Computed values

Formula; Symmetry; Functional; Remark; Result
trigonal KBa2SnBiH2(CN2); P3m1, No. 156; r²SCAN+rVV10; -; volume 26 Å3/atom
trigonal VYRbCl6; P-31c, No. 163; r²SCAN+U+rVV10; -; "opposite-spin valence band edge below the VBM 2.44 eV; energy of the other spin channel's band edge above the conduction band minimum 0.01 eV"
rhombohedral CoGaF6; R-3, No. 148; DFT (r2SCAN); doubtful: the run may have ended in a false, metastable or unconverged electronic or spin state; lowest zone-centre optic mode frequency (negative when imaginary) -839.2 cm⁻¹
BiMg30NiO32; Pmmm; r²SCAN+U; -; total magnetic moment per atom 0.0 Bohr magnetons per atom